{"compound": "Al10Ru2Ca", "space_group": "Cmcm", "method": "r2SCAN", "interband contribution to ε2 at 0.5 eV": 55, "interband contribution to ε2 at 0.75 eV": 37, "interband contribution to ε2 at 1 eV": 27, "interband contribution to ε2 at 1.25 eV": 26, "interband contribution to ε2 at 1.5 eV": 24, "interband contribution to ε2 at 2 eV": 30}
{"compound": "Ti (0001) on a fluorite-structured CoSi2 (110) substrate", "method": "r²SCAN+rVV10", "remark": "this method failed its lab check", "reversible work per unit area to separate the interface into two free surfaces [J/m2]": 4.78, "adhesion energy Wad (capped at twice the metal's surface energy) [J/m2]": 4.78, "equilibrium contact angle [°]": 9}
{"compound": "HgTi2N", "space_group": "P6_3/mmc", "system": "(10-10) surface", "method": "r2SCAN", "workfunction [eV]": 4.01}
{"compound": "ZnPtNi2", "space_group": "P4/mmm", "method": "r2SCAN", "spontaneous magnetization [T]": 0.33, "spin polarisation P(EF) [%]": -60}
{"compound": "B35Co50Fe15 glass", "method": "r2SCAN", "remark": "a learned potential made the glass", "mass density [g cm⁻³]": 7.693, "CN_avg": 11.835, "average bond length [angstrom]": 2.337, "energy of formation [eV/atom]": -0.037}
{"compound": "Zn2YLaAs2O2", "space_group": "P4mm", "system": "vacant As site (VAs), lattice site 1a (0 0 0.46), growth environment most favourable for its incorporation", "method": "r²SCAN with HSE06 band edges", "ΔHf (EF = E_VBM + Eg/2) [eV]": 1.34}
{"compound": "CdI2-type zirconium ditelluride", "method": "r2SCAN", "bulk modulus B [GPa]": 20}
{"compound": "Y3AsO6", "space_group": "Cmc2_1", "system": "(110) surface, terminated by Y over O, from the bulk band edges", "method": "r2SCAN", "surface ionization energy [eV]": 5.02}
{"compound": "AlFe2Mn2B4", "space_group": "Immm", "system": "(010) surface", "method": "PBEsol", "workfunction [eV]": 4.22}
{"compound": "WTaSi4", "space_group": "C2/m", "method": "r2SCAN", "g(EF) [per eV per atom]": 0.23}
{"compound": "NaFeP2O6F2", "space_group": "P21/c", "method": "r²SCAN+U", "n-type DOS effective mass [m₀]": 26, "effective density of states for electrons at T = 300 K [per cm³]": 3.3e+21, "energy distance to the next-lowest conduction band with the same spin orientation [eV]": 0.00, "hole eff. mass [m₀]": 21, "effective hole mass for density of states calculations [m₀]": 15, "Nv at 300 K [per cm³]": 1.4e+21}
{"compound": "AlGa7As8", "space_group": "F-43m", "system": "Al 2p core level, reference: aluminium, in space group 225", "method": "r2SCAN", "binding energy below the valence band edge [eV]": 72.88, "XPS chemical shift [eV]": 0.18, "core-level shift excluding final-state screening [eV]": -0.39, "relaxation contribution to the binding energy shift [eV]": 0.57}